Calculated properties

With r2SCAN + spin-orbit coupling, we obtain for MnAlSi (space group No. 107) (remark: The undoped crystal's own electrons and holes change the coefficient by 10 μV/K or more up to 10¹⁸ per cm³ at 600 K and up to 10¹⁹ at 900 K, and the second set's often at heavier doping and lower temperature too. Those values, of which some even have their sign reversed, hang on the gap, and on giving electrons and holes the same relaxation time. HSE06 gives these bands a gap of 2.00 eV) a undoped conductivity over relaxation time (600 K) of 0.0052 ×10¹⁸ per Ω m s and a undoped conductivity over relaxation time (900 K) of 0.14 ×10¹⁸ per Ω m s. Calculations on half-Heusler MgCuSb with HSE06 + spin-orbit coupling yield a undoped conductivity over relaxation time (300 K) of 91 ×10¹⁸ per Ω m s, a undoped conductivity over relaxation time (600 K) of 93 ×10¹⁸ per Ω m s and a undoped conductivity over relaxation time (900 K) of 97 ×10¹⁸ per Ω m s. With HSE06 + spin-orbit coupling, we obtain for AgHg2AlS4 (space group No. 121) a undoped conductivity over relaxation time (a, 900 K) of 0.00088 ×10¹⁸ per Ω m s and a undoped conductivity over relaxation time (c, 900 K) of 0.00081 ×10¹⁸ per Ω m s. With HSE06 + spin-orbit coupling, we obtain for Si a undoped conductivity over relaxation time (600 K) of 0.00024 ×10¹⁸ per Ω m s and a undoped conductivity over relaxation time (900 K) of 0.018 ×10¹⁸ per Ω m s. With HSE06 + spin-orbit coupling, we obtain for AgPdO2 (space group No. 10) a undoped conductivity over relaxation time (best conducting, 600 K) of 0.00013 ×10¹⁸ per Ω m s, a undoped conductivity over relaxation time (best conducting, 900 K) of 0.013 ×10¹⁸ per Ω m s, a undoped conductivity over relaxation time (second, 600 K) of 8.9e-05 ×10¹⁸ per Ω m s, a undoped conductivity over relaxation time (second, 900 K) of 0.0085 ×10¹⁸ per Ω m s, a undoped conductivity over relaxation time (third, 600 K) of 3.5e-05 ×10¹⁸ per Ω m s and a undoped conductivity over relaxation time (third, 900 K) of 0.0035 ×10¹⁸ per Ω m s. With r2SCAN + spin-orbit coupling, we obtain for YScN2 (space group No. 123) (remark: The undoped crystal's own electrons and holes change the coefficient by 10 μV/K or more up to 10¹⁹ per cm³ at 600 K and up to 10¹⁹ at 900 K, and the second set's often at heavier doping and lower temperature too. Those values, of which some even have their sign reversed, hang on the gap, and on giving electrons and holes the same relaxation time. r2SCAN usually makes a gap too narrow. HSE06 gives these bands a gap of 0.97 eV) a undoped conductivity over relaxation time (a, 300 K) of 0.00097 ×10¹⁸ per Ω m s, a undoped conductivity over relaxation time (a, 600 K) of 0.16 ×10¹⁸ per Ω m s, a undoped conductivity over relaxation time (a, 900 K) of 1.1 ×10¹⁸ per Ω m s, a undoped conductivity over relaxation time (c, 300 K) of 0.0010 ×10¹⁸ per Ω m s, a undoped conductivity over relaxation time (c, 600 K) of 0.16 ×10¹⁸ per Ω m s and a undoped conductivity over relaxation time (c, 900 K) of 1.2 ×10¹⁸ per Ω m s. Calculations on TbIrSi3 (space group No. 107) with r2SCAN + spin-orbit coupling (remark: The undoped crystal's own electrons and holes change the coefficient by 10 μV/K or more up to 10²¹ per cm³ at 300 K, up to 10²¹ at 600 K and up to 10²¹ at 900 K, and the second set's often at heavier doping and lower temperature too. Those values hang on the overlap, and on giving electrons and holes the same relaxation time. In the DFT code and without spin-orbit coupling, HSE06 gives these bands no gap) yield a undoped conductivity over relaxation time (300 K) of 340 ×10¹⁸ per Ω m s, a undoped conductivity over relaxation time (600 K) of 340 ×10¹⁸ per Ω m s and a undoped conductivity over relaxation time (900 K) of 340 ×10¹⁸ per Ω m s. Calculations on MoAl5 (space group No. 182) with r2SCAN + spin-orbit coupling (remark: The undoped crystal's own electrons and holes change the coefficient by 10 μV/K or more up to 10²¹ per cm³ at 300 K, up to 10²¹ at 600 K and up to 10²¹ at 900 K, and the second set's often at heavier doping and lower temperature too. Those values, of which some even have their sign reversed, hang on the overlap, and on giving electrons and holes the same relaxation time. HSE06 gives these bands no gap) yield a undoped conductivity over relaxation time (a, 300 K) of 310 ×10¹⁸ per Ω m s, a undoped conductivity over relaxation time (a, 600 K) of 310 ×10¹⁸ per Ω m s, a undoped conductivity over relaxation time (a, 900 K) of 310 ×10¹⁸ per Ω m s, a undoped conductivity over relaxation time (c, 300 K) of 260 ×10¹⁸ per Ω m s, a undoped conductivity over relaxation time (c, 600 K) of 260 ×10¹⁸ per Ω m s and a undoped conductivity over relaxation time (c, 900 K) of 260 ×10¹⁸ per Ω m s. Calculations on Ba2BiInSe5 (space group No. 36) with HSE06 + spin-orbit coupling yield a undoped conductivity over relaxation time (a, 900 K) of 0.00063 ×10¹⁸ per Ω m s, a undoped conductivity over relaxation time (b, 900 K) of 4.4e-05 ×10¹⁸ per Ω m s and a undoped conductivity over relaxation time (c, 900 K) of 0.00022 ×10¹⁸ per Ω m s. With r2SCAN + spin-orbit coupling, we obtain for Cu2HgSiSe4 (space group No. 121) (remark: The undoped crystal's own electrons and holes change the coefficient by 10 μV/K or more up to 10¹⁸ per cm³ at 300 K, up to 10¹⁹ at 600 K and up to 10²⁰ at 900 K, and the second set's often at heavier doping and lower temperature too. Those values, of which some even have their sign reversed, hang on the gap, and on giving electrons and holes the same relaxation time. r2SCAN usually makes a gap too narrow. HSE06 gives these bands a gap of 0.88 eV) a undoped conductivity over relaxation time (a, 300 K) of 0.029 ×10¹⁸ per Ω m s, a undoped conductivity over relaxation time (a, 600 K) of 0.51 ×10¹⁸ per Ω m s, a undoped conductivity over relaxation time (a, 900 K) of 1.8 ×10¹⁸ per Ω m s, a undoped conductivity over relaxation time (c, 300 K) of 0.030 ×10¹⁸ per Ω m s, a undoped conductivity over relaxation time (c, 600 K) of 0.49 ×10¹⁸ per Ω m s and a undoped conductivity over relaxation time (c, 900 K) of 1.4 ×10¹⁸ per Ω m s. Calculations on Sr3Rh8B6 (space group Fmmm) with r2SCAN + spin-orbit coupling (remark: The undoped crystal's own electrons and holes change the coefficient by 10 μV/K or more up to 10²¹ per cm³ at 300 K, up to 10²¹ at 600 K and up to 10²¹ at 900 K, and the second set's often at heavier doping and lower temperature too. Those values, of which some even have their sign reversed, hang on the overlap, and on giving electrons and holes the same relaxation time. r2SCAN can close a real gap. HSE06 gives these bands no gap) yield a undoped conductivity over relaxation time (c, 300 K) of 200 ×10¹⁸ per Ω m s, a undoped conductivity over relaxation time (c, 600 K) of 180 ×10¹⁸ per Ω m s and a undoped conductivity over relaxation time (c, 900 K) of 170 ×10¹⁸ per Ω m s.